r2SCAN+rVV10 with HSE06 band edges run on SrIn2P2(0001) (P63/mmc)/MoS2(0001) (P63/mmc) heterointerface finished: valence band discontinuity ΔE_v (positive if higher in SrIn2P2) = 0.41 eV, conduction band discontinuity ΔE_c (positive if higher in SrIn2P2) = -0.03 eV
r2SCAN+rVV10 with HSE06 band edges run on SrF2(111) (Fm-3m)/MgTe2O5(010) (Pbcn) heterointerface finished: valence band discontinuity ΔE_v (positive if higher in SrF2) = -3.46 eV, conduction band discontinuity ΔE_c (positive if higher in SrF2) = 2.34 eV
r2SCAN+rVV10 with HSE06 band edges run on P42/mnm GeO2(100) on P42/mnm TiO2(110), fit 3 finished: valence band discontinuity ΔE_v (positive if higher in GeO2) = -0.686 eV, conduction band discontinuity ΔE_c (positive if higher in GeO2) = -0.311 eV
r2SCAN+rVV10 with HSE06 band edges run on InSe(0001) (P63/mmc)/AgScSe2(0001) (P-3m1) heterointerface finished: valence band discontinuity ΔE_v (positive if higher in InSe) = -1.51 eV, conduction band discontinuity ΔE_c (positive if higher in InSe) = -1.74 eV
r2SCAN+rVV10 with HSE06 band edges run on BAs(110) (F-43m)/Al2O3(01-12) (R-3c) heterointerface finished: valence band discontinuity ΔE_v (positive if higher in BAs) = 4.72 eV, conduction band discontinuity ΔE_c (positive if higher in BAs) = -1.72 eV
r2SCAN+rVV10 with dielectric-dependent hybrid r2SCAN band edges run on P-4m2 AlInAs2(112) [zincblende (110)] on I-42d CdSnP2(110), fit 2 (remark: not checked against measurements) finished: valence band discontinuity ΔE_v (positive if higher in AlInAs2) = 0.13 eV, conduction band discontinuity ΔE_c (positive if higher in AlInAs2) = 0.43 eV
r2SCAN+rVV10 with HSE06 band edges run on PbTi3O7(001) (P21/m)/ZnSe(111)A (F-43m) heterointerface finished: valence band discontinuity ΔE_v (positive if higher in PbTi3O7) = -1.45 eV, conduction band discontinuity ΔE_c (positive if higher in PbTi3O7) = -0.51 eV
r2SCAN+rVV10 with HSE06 band edges run on RuSi(100) (P213)/Ca4P2O(001) (I4/mmm) heterointerface finished: valence band discontinuity ΔE_v (positive if higher in RuSi) = 0.77 eV, conduction band discontinuity ΔE_c (positive if higher in RuSi) = -0.57 eV
r2SCAN+rVV10 with HSE06 band edges run on OsSi(110) (P213)/Sc2O3(110) (Ia-3) heterointerface finished: valence band discontinuity ΔE_v (positive if higher in OsSi) = 4.22 eV, conduction band discontinuity ΔE_c (positive if higher in OsSi) = -0.673 eV
r2SCAN+rVV10 with HSE06 band edges run on Bi2In4S9(100) (P21/m)/SiS2(010) (Ibam) heterointerface finished: valence band discontinuity ΔE_v (positive if higher in Bi2In4S9) = -0.23 eV, conduction band discontinuity ΔE_c (positive if higher in Bi2In4S9) = -1.81 eV
r2SCAN+rVV10 with HSE06 band edges run on R-3m AgScO2(0001) on Fdd2 PtF4(100), fit 2 finished: valence band discontinuity ΔE_v (positive if higher in AgScO2) = 1.39 eV, conduction band discontinuity ΔE_c (positive if higher in AgScO2) = 1.61 eV
r2SCAN+rVV10 with HSE06 band edges run on ZrSe3(001) (P21/m)/Ta2O5(100) (C2/c) heterointerface finished: valence band discontinuity ΔE_v (positive if higher in ZrSe3) = 2.79 eV, conduction band discontinuity ΔE_c (positive if higher in ZrSe3) = -0.946 eV
r2SCAN+rVV10 with HSE06 band edges run on SrAgP(0001) (P63/mmc)/SnS2(0001) (P-3m1) heterointerface finished: valence band discontinuity ΔE_v (positive if higher in SrAgP) = 1.90 eV, conduction band discontinuity ΔE_c (positive if higher in SrAgP) = 0.56 eV
r2SCAN+rVV10 with HSE06 band edges run on CsH(110) (Fm-3m)/LaAlO3(110) (Pm-3m) heterointerface finished: valence band discontinuity ΔE_v (positive if higher in CsH) = 1.20 eV, conduction band discontinuity ΔE_c (positive if higher in CsH) = -0.451 eV
r2SCAN+rVV10 with HSE06 band edges run on Fm-3m K2PdCl6(111) on R-3m Bi2Te2Se(0001) finished: valence band discontinuity ΔE_v (positive if higher in K2PdCl6) = -1.81 eV
r2SCAN+rVV10 with HSE06 band edges run on Fm-3m CaO(100) on P-3m1 MgAl2C2(0001) finished: valence band discontinuity ΔE_v (positive if higher in CaO) = -2.99 eV, conduction band discontinuity ΔE_c (positive if higher in CaO) = -0.207 eV
r2SCAN+rVV10 with HSE06 band edges run on NaErS2(10-14) (R-3m)/AlGaAs2(001) (P-4m2) [zincblende (100)] heterointerface (remark: 4f levels left out) finished: valence band discontinuity ΔE_v (positive if higher in NaErS2) = -1.89 eV, conduction band discontinuity ΔE_c (positive if higher in NaErS2) = -0.506 eV
r2SCAN+rVV10 with HSE06 band edges run on Bi2Se3O10(110) (C2/c)/YOF(01-12) (R-3m) heterointerface finished: valence band discontinuity ΔE_v (positive if higher in Bi2Se3O10) = 0.39 eV
r2SCAN+rVV10 with HSE06 band edges run on CuAlS2(101) (I-42d)/HgCdO2(100) (C2/m) heterointerface finished: valence band discontinuity ΔE_v (positive if higher in CuAlS2) = 1.00 eV, conduction band discontinuity ΔE_c (positive if higher in CuAlS2) = 2.29 eV
r2SCAN+rVV10 with HSE06 band edges run on ZnSiAs2(100) (I-42d)/ZnS(100) (F-43m) heterointerface, lattice match 2 (remark: not checked against measurements) finished: valence band discontinuity ΔE_v (positive if higher in ZnSiAs2) = 1.21 eV, conduction band discontinuity ΔE_c (positive if higher in ZnSiAs2) = -0.50 eV
r2SCAN+rVV10 with HSE06 band edges run on Fm-3m KBr(100) on P4/mmm K2PdCl4(001) finished: valence band discontinuity ΔE_v (positive if higher in KBr) = -0.160 eV, conduction band discontinuity ΔE_c (positive if higher in KBr) = 2.31 eV
r2SCAN+rVV10 with HSE06 band edges run on P63/mmc Na3Sb(10-11) on P-31m CaSb2O6(10-12) finished: valence band discontinuity ΔE_v (positive if higher in Na3Sb) = 4.54 eV, conduction band discontinuity ΔE_c (positive if higher in Na3Sb) = 0.63 eV
r2SCAN+rVV10 run on ZnGeP2(110) (I-42d)/ZnGeAs2(110) (I-42d) heterointerface (remark: not checked against measurements) finished: valence band discontinuity ΔE_v (positive if higher in ZnGeP2) = -0.41 eV, conduction band discontinuity ΔE_c (positive if higher in ZnGeP2) = 0.40 eV
r2SCAN+rVV10 with HSE06 band edges run on CaF2(111) (Fm-3m)/RbO(011) (Immm) heterointerface finished: valence band discontinuity ΔE_v (positive if higher in CaF2) = -6.68 eV, conduction band discontinuity ΔE_c (positive if higher in CaF2) = -0.689 eV